Calculated properties

* PuTl2I4Br2 (C2/m): r²SCAN+rVV10 electron effective mass me* at 3° from a 3.6 mₑ, electron effective mass along b 9.6 mₑ, electron effective mass at 3° from the normal to the ab plane 46 mₑ